Calculated properties

## C4H4AlI3N2 [P-1]
LDA results
remark: doubtful
mh* (harmonic average over directions): 1.802 mₑ

## C2P2O6S2 [C2/c], under 6 GPa pressure
LDA results
remark: doubtful
mh* (harmonic average over directions): 0.993 mₑ

## C6H14O5 [C2], under 4.5 GPa pressure
LDA results
mh* (harmonic average over directions): 1.972 mₑ

## TiSiO4 (titanium orthosilicate) [I-4]
r²SCAN results
remark: doubtful
mh* (harmonic average over directions): 1.651 mₑ

## Sr3PbO4 [Amm2]
rVV10 results
mh* (harmonic average over directions): 0.217 mₑ
highest Gamma-point phonon wavenumber of the calculated cell: 281.2 1/cm

## CdCr2GeO6 [R3]
r²SCAN results
remark: doubtful
mh* (harmonic average over directions): 3.974 mₑ

## C5H6N2O5 [P-1], -2.4% biaxial strain in the (001) plane
r²SCAN+rVV10 results
mh* (harmonic average over directions): 2.237 mₑ

## CaNbNO2 [I4cm]
HISS results
remark: doubtful
mh* (harmonic average over directions): 0.502 mₑ

## Sr2SnI6 [C2/m], sheet, 1 layer
rVV10 results
mh* (harmonic average over directions): 1.202 mₑ

## Cd4SnO5 [I4]
r²SCAN results
mh* (harmonic average over directions): 1.280 mₑ

## C5H3I2N [Fmm2]
AK13 results
mh* (harmonic average over directions): 1.775 mₑ

## ordered In0.2Al0.8N [I-4]
GGA-PBEsol results
remark: doubtful
mh* (harmonic average over directions): 0.606 mₑ